crystal	space group	functional	S_vib(50 K) [J/(mol K)]	S_vib(100 K) [J/(mol K)]	S_vib(200 K) [J/(mol K)]	S_vib(298 K) [J/(mol K)]	S_vib(600 K) [J/(mol K)]	S_vib(1000 K) [J/(mol K)]
Ca9In3O2	C2/m	DFT (r2SCAN)	60	181	368	496	731	909
samarium uranium sulfide Sm2US5	Pnma	DFT (r2SCAN)	28.0	87.2	188.8	260.0	394.4	495.2
ScNi2 intermetallic	Fd-3m	DFT (r2SCAN)	5.4	24.6	62.1	88.8	138.9	176.7
Ba3AlN3	P63/m	DFT (r2SCAN)	32.9	81.9	159.6	215.6	326.2	413.0